PET-MAD-S 1.6 (machine-learned potential) run on cubic ZnRhCuSi (F4̄3m) (remark: doubtful: the cell is unstable against strain in DFT) finished: elastic modulus C11 = 135.7 GPa, elastic modulus C12 = 170.8 GPa, elastic modulus C44 = 55.51 GPa
MACE-MPA-0 (machine-learned potential) run on tetragonal CaFe₂Si₂N (I4/mmm) finished: elastic modulus C11 = 127.0 GPa, elastic modulus C12 = 134.6 GPa, elastic modulus C13 = 93.96 GPa, elastic modulus C33 = 303.8 GPa, elastic modulus C44 = 46.88 GPa
DFT (LDA) run on KCN (Pmmn) (remark: in the model cell's axes, which needn't be the real crystal's) finished: elastic modulus C11 = 34.3 GPa, elastic modulus C12 = 4.3 GPa, elastic modulus C13 = 28.1 GPa, elastic modulus C33 = 51.4 GPa, elastic modulus C44 = 2.5 GPa, elastic modulus C66 = 4.0 GPa
DFT-PBEsol run on rhombohedral PbInAsSe (R3m) (remark: doubtful: the cell is unstable against strain in DFT) finished: elastic modulus C11 = 45.50 GPa, elastic modulus C12 = 36.90 GPa, elastic modulus C13 = 30.52 GPa, elastic modulus C33 = 60.82 GPa, elastic modulus C44 = -26.30 GPa
MACE-MPA-0 (machine-learned potential) run on trigonal NaCu₃O₂ (P3̄m1) finished: elastic modulus C11 = 37.25 GPa, elastic modulus C12 = 31.93 GPa, elastic modulus C13 = 14.00 GPa, elastic modulus C33 = 40.08 GPa, elastic modulus C44 = 5.01 GPa
B3LYP run on inverse spinel CoFe₂O₄ (Imma) (remark: in the model cell's axes, which needn't be the real crystal's) finished: elastic modulus C11 = 303 GPa, elastic modulus C12 = 110 GPa, elastic modulus C13 = 142 GPa, elastic modulus C33 = 258 GPa, elastic modulus C44 = 84.0 GPa, elastic modulus C66 = 56.0 GPa
rev-vdW-DF2 run on NaHSe (P4/nmm) (remark: doubtful: the cell is unstable against strain in DFT) finished: elastic modulus C11 = -6.30 GPa, elastic modulus C12 = 47.65 GPa, elastic modulus C13 = 1.63 GPa, elastic modulus C33 = 16.25 GPa, elastic modulus C44 = -5.25 GPa
hybrid DFT (HSE06) run on rhombohedral Rb₂YGaBr₆ (R3̄) (remark: doubtful: the cell is unstable against strain in DFT) finished: elastic modulus C11 = 22.99 GPa, elastic modulus C12 = 14.22 GPa, elastic modulus C13 = 9.56 GPa, elastic modulus C33 = 15.37 GPa, elastic modulus C44 = 1.50 GPa